AlTi2Te4 (space group No. 12) by r2SCAN + SOC => spin magnetisation 0.18 T
BiMnCl6 (space group C2) by r2SCAN + SOC => spin magnetisation 0.22 T
Fe8GaGe2 (space group No. 71) by r2SCAN + SOC => spin magnetisation 1.66 T
Fe4Rh5Cu (space group P4/mmm) by r2SCAN + SOC => spin magnetisation 1.60 T
KMo(SO4)2 (space group No. 147) by r2SCAN + SOC => spin magnetisation 0.21 T
RhCu (space group No. 166) by r2SCAN + SOC => spin magnetisation 0.19 T
Cr2Ni9Ga (space group No. 123) by r2SCAN + SOC => spin magnetisation 0.31 T
Fe2Ni7 (space group P-62m) by r2SCAN + SOC => spin magnetisation 1.25 T
Sr2Ni17 (space group R-3m) by r2SCAN + SOC => spin magnetisation 0.49 T
NiRh6Ga (space group No. 12) by r2SCAN + SOC => spin magnetisation 0.17 T
Sc6Co5Pt (space group Cmmm) by r2SCAN + SOC => spin magnetisation 0.10 T
BiMg2MnO6 (space group No. 146) by r2SCAN + SOC => spin magnetisation 0.21 T